Q: What does r2SCAN give for hexagonal BaNiO3 (barium nickelate) (P63mc, #186) (remark: doubtful)?
A: The conventional cell volume is 133.3 Å³ and the number of formula units Z is 2.

Task: estimate the LDA result for trigonal GeRu2O6 (P-31m, #162) (remark: doubtful).
Answer: conventional cell volume 86.58 Å³, number of formula units Z 1 and volume per atom 9.620 Å³

Task: estimate the MACE-MPA-0 (machine-learned potential) result for spinel zinc thiochromite.
Answer: conventional cell volume (56 atoms) 1017 Å³

Q: What does PET-OMat-S (machine-learned potential) give for trigonal Co6Ni2SiGe3 (P3m1, #156)?
A: The conventional cell volume is 137.1 Å³, the number of formula units Z is 1 and the volume per atom is 11.42 Å³.